Computed values

Cu$_2$F$_4$Li [#11] | r²SCAN shifted to the HSE06 gap | photon energy hν at the 10 per micron onset of direct absorption 0.68 eV
C$_6$CrCs$_2$LiN$_6$ [#225] | r²SCAN shifted to the HSE06 gap | photon energy hν at the 10 per micron onset of direct absorption 4.87 eV | direct optical absorption coefficient α at λ = 589 nm 0.00 per μm | photovoltaic efficiency limit of a 0.5 μm film from direct optical transitions 0.0 %
CH5SeSBr3 [P1] | r²SCAN+rVV10 shifted to the HSE06 gap | photon energy hν at the 10 per micron onset of direct absorption 1.04 eV | photovoltaic efficiency limit of a 0.5 μm film from direct optical transitions 28.4 %
rock-salt CaO | r²SCAN shifted to the HSE06 gap | photon energy hν at the 10 per micron onset of direct absorption 5.87 eV | direct optical absorption coefficient α at λ = 589 nm 0.00 per μm | photovoltaic efficiency limit of a 0.5 μm film from direct optical transitions 0.0 %
Ba$_2$O$_6$PaSc [#225] | r²SCAN shifted to the HSE06 gap + SOC | photon energy hν at the 10 per micron onset of direct absorption 6.24 eV | direct optical absorption coefficient α at λ = 589 nm 0.00 per μm | photovoltaic efficiency limit of a 0.5 μm film from direct optical transitions 0.0 %
Br$_6$Cs$_2$NaNp [#225] | r²SCAN+rVV10 shifted to the HSE06 gap | photon energy hν at the 10 per micron onset of direct absorption 4.85 eV | direct optical absorption coefficient α at λ = 589 nm 0.00 per μm | photovoltaic efficiency limit of a 0.5 μm film from direct optical transitions 0.1 %
HfO$_6$Rb$_2$U [#225] | r²SCAN shifted to the HSE06 gap | photon energy hν at the 10 per micron onset of direct absorption 4.36 eV | direct optical absorption coefficient α at λ = 589 nm 0.00 per μm | photovoltaic efficiency limit of a 0.5 μm film from direct optical transitions 0.1 %
Suzuki-type Br$_8$Li$_6$Mg [#225] | r²SCAN shifted to the HSE06 gap | photon energy hν at the 10 per micron onset of direct absorption 6.89 eV | direct optical absorption coefficient α at λ = 589 nm 0.00 per μm | photovoltaic efficiency limit of a 0.5 μm film from direct optical transitions 0.0 %
CrO$_6$OsSr [#149] | r²SCAN shifted to the HSE06 gap | photon energy hν at the 10 per micron onset of direct absorption 1.32 eV | photovoltaic efficiency limit of a 0.5 μm film from direct optical transitions 23.8 %
BiCdHK$_2$ [#11] | r²SCAN+rVV10 shifted to the HSE06 gap | photon energy hν at the 10 per micron onset of direct absorption 1.96 eV | photovoltaic efficiency limit of a 0.5 μm film from direct optical transitions 28.6 %
CrH$_6$NaSr [#216] | r²SCAN shifted to the HSE06 gap | photon energy hν at the 10 per micron onset of direct absorption 5.95 eV | direct optical absorption coefficient α at λ = 589 nm 0.00 per μm | photovoltaic efficiency limit of a 0.5 μm film from direct optical transitions 0.0 %
C$_{14}$H$_{14}$CdCl$_2$N$_2$O [#2] | r²SCAN+rVV10 shifted to the HSE06 gap | photon energy hν at the 10 per micron onset of direct absorption 2.93 eV | direct optical absorption coefficient α at λ = 589 nm 0.00 per μm | photovoltaic efficiency limit of a 0.5 μm film from direct optical transitions 6.7 %
Li$_2$N$_4$PuSr$_2$ [#12] | r²SCAN shifted to the HSE06 gap | photon energy hν at the 10 per micron onset of direct absorption 1.72 eV | photovoltaic efficiency limit of a 0.5 μm film from direct optical transitions 25.5 %
Rb2SF6 [Fm-3m] | r²SCAN shifted to the HSE06 gap | photon energy hν at the 10 per micron onset of direct absorption 5.23 eV | direct optical absorption coefficient α at λ = 589 nm 0.00 per μm | photovoltaic efficiency limit of a 0.5 μm film from direct optical transitions 0.0 %
Bi12SnO20 [I23] | r²SCAN shifted to the HSE06 gap + SOC | photon energy hν at the 10 per micron onset of direct absorption 3.74 eV | direct optical absorption coefficient α at λ = 589 nm 0.00 per μm | photovoltaic efficiency limit of a 0.5 μm film from direct optical transitions 1.2 %
Cs4Mn3SnCl12 [Im-3m] | r²SCAN+U+rVV10 shifted to the HSE06 gap | photon energy hν at the 10 per micron onset of direct absorption 4.32 eV | direct optical absorption coefficient α at λ = 589 nm 0.00 per μm | photovoltaic efficiency limit of a 0.5 μm film from direct optical transitions 0.1 %
Ca$_2$Se$_3$Sn [#71] | r²SCAN+rVV10 shifted to the HSE06 gap | photon energy hν at the 10 per micron onset of direct absorption 1.88 eV | photovoltaic efficiency limit of a 0.5 μm film from direct optical transitions 26.4 %
K2LiGdCl6 [Fm-3m] | r²SCAN+rVV10 shifted to the HSE06 gap | photon energy hν at the 10 per micron onset of direct absorption 7.38 eV | direct optical absorption coefficient α at λ = 589 nm 0.00 per μm | photovoltaic efficiency limit of a 0.5 μm film from direct optical transitions 0.0 %
Al$_7$InLa$_8$O$_{24}$ [#221] | r²SCAN shifted to the HSE06 gap | photon energy hν at the 10 per micron onset of direct absorption 5.66 eV | direct optical absorption coefficient α at λ = 589 nm 0.00 per μm | photovoltaic efficiency limit of a 0.5 μm film from direct optical transitions 0.0 %
F$_6$NiRb$_2$Sn [#225] | r²SCAN+U shifted to the HSE06 gap | photon energy hν at the 10 per micron onset of direct absorption 4.70 eV | direct optical absorption coefficient α at λ = 589 nm 0.00 per μm | photovoltaic efficiency limit of a 0.5 μm film from direct optical transitions 0.0 %
Fr₂LiIr(CN)₆ [Fm3̄m] | r²SCAN shifted to the HSE06 gap | photon energy hν at the 10 per micron onset of direct absorption 6.81 eV | direct optical absorption coefficient α at λ = 589 nm 0.00 per μm | photovoltaic efficiency limit of a 0.5 μm film from direct optical transitions 0.0 %